Calculations on a tetragonal ZrO2(100)/sillenite Bi12GeO20(110) heterostructure with r2SCAN+rVV10 with HSE06 band edges yield a valence offset (film less substrate) of -0.502 eV and a conduction offset (film less substrate) of 1.82 eV.

Calculations on a tetragonal CuInS2(110)/cubic GaP(110) heterostructure with DFT-HSE06 yield a valence offset (film less substrate) of -0.04 eV.

With r2SCAN+rVV10 with HSE06 band edges, we obtain for a tetragonal MgF2(101)/monoclinic La2Si2O7(001) heterostructure a valence offset (film less substrate) of -2.38 eV and a conduction offset (film less substrate) of 0.308 eV.

With r2SCAN+rVV10 with HSE06 band edges, we obtain for Fm-3m LiCl(100) on Pm-3m CsPbCl3(100) a valence offset (film less substrate) of -2.60 eV and a conduction offset (film less substrate) of 3.74 eV.

With r2SCAN+rVV10 with HSE06 band edges, we obtain for a zircon-type CaCrO4(110)/tetragonal SrHBr(001) heterostructure a valence offset (film less substrate) of -2.00 eV and a conduction offset (film less substrate) of -3.21 eV.

With r2SCAN+rVV10 with HSE06 band edges, we obtain for a rhombohedral IrF3(01-12)/ferroelectric orthorhombic ZrO2(100) heterostructure a valence offset (film less substrate) of 1.21 eV and a conduction offset (film less substrate) of -1.06 eV.

Calculations on a tetragonal AlInAs2(100) [zincblende (110)]/α-BaCu2S2(001) heterostructure with r2SCAN+rVV10 with HSE06 band edges yield a valence offset (film less substrate) of 0.129 eV and a conduction offset (film less substrate) of -0.505 eV.

Calculations on a tetragonal Ga2AsP(100) [zincblende (110)]/cubic SiGe(110) heterostructure with r2SCAN+rVV10 (remark: not checked against measurements) yield a valence offset (film less substrate) of -0.45 eV and a conduction offset (film less substrate) of 0.25 eV.